Calculated properties

MgNi$_{2}$O$_{4}$ [Cmcm] was studied in r2SCAN+U (remark: metallic, and in good metals electrons carry most of the heat), where its bulk modulus divided by modulus of rigidity equals 2.17, its longitudinal speed of sound equals 7.52 km/s, its transverse elastic wave velocity v$_{t}$ equals 4.01 km/s, its mean sound speed equals 4.48 km/s, its θ$_{D}$ equals 643 K and its minimum phonon thermal conductivity equals 2.0 W/mK.
AuHf$_{4}$N$_{2}$Sn(11$\bar{2}$0) surface [P$\bar{6}$m2] (4.8 Å film) was studied in optPBE-vdW, where its workfunction equals 3.77 eV.
Within HSE06 hybrid DFT, C$_{16}$H$_{13}$N$_{3}$S$_{2}$ [P2$_{1}$] is found to have a theoretical direct band gap of 3.96 eV and a theoretical band-gap energy (incl. SOC) of 3.96 eV.
Within r2SCAN+U, Ac$_{2}$FeLiO$_{6}$ [Fm$\bar{3}$m] is found to have an energy above the convex hull of 0.0 meV per atom, a mass density of 8.59 g/cc and an E$_{form}$ (SOC) of -2.767 eV/atom.